Compound	Space group	Method	Result
CuAlSeS	I212121	Boltzmann equation in the hybrid HSE06	κ_C/(κ_P + κ_C) at 300 K (phonon BTE, HSE06) 2.56 %; lattice thermal conductivity anisotropy κ_max/κ_min at 300 K (HSE06) 1.1; smallest eigenvalue of the HSE06 κ_l tensor at 300 K 4.63 W/(m·K); HSE06 average phonon linewidth-to-frequency ratio at 300 K 2.9 %; average κ_L at 300 K (HSE06, BTE) 4.91 W/(m·K)
HgTa2O6	Pbcn, orthorhombic	Boltzmann equation in the hybrid HSE06	κ_C/(κ_P + κ_C) at 300 K (phonon BTE, HSE06) 24.66 %; ratio of maximum to minimum directional lattice thermal conductivity at 300 K from the Boltzmann transport equation with HSE06 1.48; smallest eigenvalue of the HSE06 κ_l tensor at 300 K 1.98 W/(m·K); average phonon linewidth-to-frequency ratio at 300 K from the Boltzmann transport equation with HSE06 3.27 %; average κ_L at 300 K (HSE06, BTE) 2.61 W/(m·K)
La3MoO6	R-3, rhombohedral	Boltzmann equation in the hybrid HSE06	κ_C/(κ_P + κ_C) at 300 K (phonon BTE, HSE06) 5.65 %; average phonon linewidth-to-frequency ratio at 300 K from the Boltzmann transport equation with HSE06 2.10 %
cobalt dititanate	Cmcm, orthorhombic	Boltzmann equation in the hybrid HSE06	κ_C/(κ_P + κ_C) at 300 K (phonon BTE, HSE06) 8.66 %; HSE06 average phonon linewidth-to-frequency ratio at 300 K 3.3 %